monoclinic Na2Zn2C12O12·2H2O in P2_1/c by r2SCAN meta-GGA => conventional cell volume 718.1 Å³, number of atoms in the cell 68, volume per atom 10.56 Å³
trigonal NbSn2O6 in P-3m1 by DFT (PBE) => cell volume 101.7 Å³, number of atoms in the cell 9
orthorhombic LuNbO4 in Cmc2_1 by HSE06 hybrid DFT => unit cell volume 312.7 Å³, number of atoms in the cell 24
tetragonal TaRu3Al2 in P4/mmm by DFT-LDA => unit cell volume (Z = 1) 82.77 Å³
monoclinic Ni4AmO8 in C2/m by r2SCAN+U => unit cell volume (Z = 2) 306.8 Å³
rhombohedral NbHSe2 in R3m by r2SCAN+rVV10 => volume of the conventional unit cell (hexagonal axes) 203.5 Å³, number of atoms in the cell 12
tetragonal KLaTi2O6 in P4/mmm by DFT-LDA => unit cell volume (Z = 1) 114.9 Å³
orthorhombic Ca3SiO in Imma by SevenNet-l3i5 (machine-learned potential) => conventional cell volume (20 atoms) 422.1 Å³
tetragonal Cs5CoSO2 in P4/mmm by r2SCAN meta-GGA => cell volume (Z = 1) 321.6 Å³
rhombohedral HgAg4As2 in R-3m by PET-OMat-S (machine-learned potential) => conventional cell volume (hexagonal axes, 21 atoms) 413.8 Å³, volume per atom 19.71 Å³
monoclinic Ga2Al3As5 in C2 by PET-OMAD-S (machine-learned potential) => conventional cell volume 457.0 Å³, number of formula units Z 2, volume per atom 22.85 Å³
orthorhombic Sn2SSe in Pmm2 by PET-OMat-S (machine-learned potential) => cell volume V 107.1 Å³, number of atoms in the cell 4, volume per atom 26.78 Å³